We ran r2SCAN+rVV10 on a (012) slab of Sb$_2$S$_6$O$_{21}$ in P-1 (O (out of SbSO) termination above SO (out of SO$_4$), 2 O, Sb (out of SbO), a half-occupied layer of O, O (out of SbO), SO, S, 3 O (out of SO$_4$), O, 3 O, O, S$_2$O$_6$, SbS (out of SbSO) and SbSO) and found that its outward displacement of the outermost O atoms relative to the slab centre is 0.02 Å.
When a (001) slab of C$_8$H$_{12}$MgN$_2$O$_8$ in P2$_1$/c (a half-occupied layer of O termination above H, 2 H, O, C, CHO, CH$_2$N, MgC$_2$O$_2$, CH$_2$N, CHO, C, O, 2 H, H, 2 O and H) is calculated with r2SCAN+rVV10, the outward displacement of the outermost O atoms relative to the slab centre is -0.07 Å.
We ran r2SCAN+rVV10 on a (100) slab of Ag$_2$CuVTe$_4$ in P-42m (a half-occupied layer of Ag termination above 2 Te) and found that its outward displacement of the outermost Ag atoms relative to the slab centre is -0.29 Å.
When a (110) slab of Pb in Fm-3m (a half-occupied layer of Pb termination above Pb) is calculated with DFT-r2SCAN, the outward displacement of the outermost Pb atoms relative to the slab centre is -0.30 Å.
We ran r2SCAN+U on a (01-1) slab of beta-BaV$_2$(P$_2$O$_7$)$_2$ (O (out of VO) termination above V (out of VO) and O) and found that its outward displacement of the outermost O atoms relative to the slab centre is 0.00 Å.
When a (111) slab of VAs in Cmcm (a half-occupied layer of V termination above As) is calculated with DFT-r2SCAN, the outward displacement of the outermost V atoms relative to the slab centre is -1.81 Å.
We ran DFT-r2SCAN on a (001) slab of HfCuSi in Pnma (Cu termination above Si) and found that its outward displacement of the outermost Cu atoms relative to the slab centre is -0.08 Å.
We ran DFT-r2SCAN on a (001) slab of YPdAl$_2$ in Cmcm (Al termination above YPd) and found that its outward displacement of the outermost Al atoms relative to the slab centre is -0.19 Å.
We ran r2SCAN+U on the (110) surface of CuNiCr2O8 in C2/m (ending in O over Cr and 3 O) and found that its outward displacement of the outermost O atoms relative to the slab centre is -0.08 Å.
We ran r2SCAN+rVV10 on a (100) slab of Ba$_8$As$_5$Se in I-4 (a half-occupied layer of As termination above 2 Ba) and found that its outward displacement of the outermost As atoms relative to the slab centre is -1.70 Å.
We ran DFT-r2SCAN on a (100) slab of orthorhombic Cu$_3$Ge (Cu$_3$Ge termination above Cu$_3$Ge) and found that its outward displacement of the outermost Cu atoms relative to the slab centre is 0.00 Å and its outward displacement of the outermost Ge atoms relative to the slab centre is 0.14 Å.
We ran DFT-r2SCAN on the (10-10) surface of BaCN2 in R-3c (ending in N over Ba) and found that its outward displacement of the outermost N atoms relative to the slab centre is -0.23 Å.
When a (001) slab of PbTe$_3$ in P4/mmm (a half-occupied layer of PbTe termination above 2 Te) is calculated with r2SCAN+rVV10, the outward displacement of the outermost Pb atoms relative to the slab centre is -0.18 Å and the outward displacement of the outermost Te atoms relative to the slab centre is -0.31 Å.
When a (311) slab of rock-salt GaN (a half-occupied layer of N termination above Ga) is calculated with DFT-r2SCAN, the outward displacement of the outermost N atoms relative to the slab centre is 0.20 Å.
When a (100) slab of PbFCl-type YSF (YSF termination above YSF) is calculated with DFT-r2SCAN, the outward displacement of the outermost Y atoms relative to the slab centre is -0.08 Å, the outward displacement of the outermost S atoms relative to the slab centre is 0.07 Å and the outward displacement of the outermost F atoms relative to the slab centre is 0.90 Å.
When a (001) slab of BaIr$_2$Si$_9$ in C2/c (Si termination above 2 Si) is calculated with DFT-r2SCAN, the outward displacement of the outermost Si atoms relative to the slab centre is -0.10 Å.
We ran DFT-r2SCAN on a (010) slab of Ca$_2$CrN$_3$ in P-1 (Ca termination above N) (remark: The ionisation energy lies outside the usual range, so it may be wrong) and found that its outward displacement of the outermost Ca atoms relative to the slab centre is -0.21 Å.
We ran DFT-r2SCAN on the (10-10) surface of NaY3SiS7 in P63 (ending in half a plane of Na over S) and found that its outward displacement of the outermost Na atoms relative to the slab centre is 0.30 Å.
We ran DFT-r2SCAN on a (21-34) slab of KTlO$_2$ in R-3m (KTlO$_2$ termination above KTlO$_2$) and found that its outward displacement of the outermost O atoms relative to the slab centre is 0.05 Å, its outward displacement of the outermost K atoms relative to the slab centre is 0.28 Å and its outward displacement of the outermost Tl atoms relative to the slab centre is -0.11 Å.
We ran DFT-r2SCAN on a (001) slab of La$_2$C$_2$Cl in C2/c (a half-occupied layer of Cl termination above La) and found that its outward displacement of the outermost Cl atoms relative to the slab centre is -0.10 Å.
When a (100) slab of bonshtedtite (Na$_3$Fe(CO$_3$)(PO$_4$)) (O termination above O and NaFeO$_2$) is calculated with r2SCAN+U, the outward displacement of the outermost O atoms relative to the slab centre is -0.05 Å.
We ran DFT-r2SCAN on a (001) slab of orthorhombic Gd$_2$TiO$_5$ (O termination above Gd) and found that its outward displacement of the outermost O atoms relative to the slab centre is -0.10 Å.
When a (010) slab of BaMgF$_4$ in Cmc2$_1$ (F termination above F and Ba) is calculated with DFT-r2SCAN, the outward displacement of the outermost F atoms relative to the slab centre is -0.08 Å.
We ran r2SCAN+rVV10 on a (201) slab of orthorhombic Sb$_2$Se$_3$ in Pnma (Se termination above Sb) and found that its outward displacement of the outermost Se atoms relative to the slab centre is -0.12 Å.
We ran DFT-r2SCAN on a (10-10) slab of Sc$_7$P$_3$ in P6$_3$mc (Sc termination above 2 Sc) and found that its outward displacement of the outermost Sc atoms relative to the slab centre is -0.23 Å.
When the (100) surface of Bi2Fe4O9 in Pbam (ending in Bi over FeO) is calculated with r2SCAN+U, the outward displacement of the outermost Bi atoms relative to the slab centre is -0.04 Å.
We ran DFT-r2SCAN on a (001) slab of Sr$_3$Ge$_2$B$_6$O$_{16}$ in P-1 (a half-occupied layer of O termination above GeO, a half-occupied layer of O and BO) and found that its outward displacement of the outermost O atoms relative to the slab centre is -0.26 Å.
When a (001) slab of β-Sr$_2$SiO$_4$ (Sr termination above O) is calculated with DFT-r2SCAN, the outward displacement of the outermost Sr atoms relative to the slab centre is -0.17 Å.
When the (100) surface of VW2Mo5 in I4/mmm (ending in half a plane of Mo over VW2Mo) is calculated with DFT-r2SCAN, the outward displacement of the outermost Mo atoms relative to the slab centre is -0.27 Å.
When a (100) slab of MnS$_2$ in Pnnm (S termination above Mn) is calculated with DFT-r2SCAN, the outward displacement of the outermost S atoms relative to the slab centre is -0.14 Å.
When the (100) surface of TaSiAs in P4/nmm (ending in half a plane of TaSiAs over TaSiAs) is calculated with DFT-r2SCAN, the outward displacement of the outermost Si atoms relative to the slab centre is -0.04 Å, the outward displacement of the outermost Ta atoms relative to the slab centre is -0.27 Å and the outward displacement of the outermost As atoms relative to the slab centre is -0.08 Å.
When a (201) slab of Sr$_2$AgAuO$_4$ in C2/m (O termination above Sr$_2$AgAuO$_2$) is calculated with DFT-r2SCAN, the outward displacement of the outermost O atoms relative to the slab centre is -1.05 Å.